Calculated properties

compound & symmetry & case & functional & result \\
\hline
Sc₂Te₂.₆₈₈Se₀.₃₁₂ & #70 & disordered solid solution & HSE & Ec(k) − E_VBM at zone-boundary k = (0, 1, 0) 0.65 eV \\
Ga0.378Al0.622Sb & F-43m & random alloy & HSE & band gap from the valence band maximum to the conduction band edge near k = (0.39, 0.39, 0.39) 1.61 eV; band gap from the valence band maximum to the conduction band edge near k = (0.89, 0, 0) 1.62 eV \\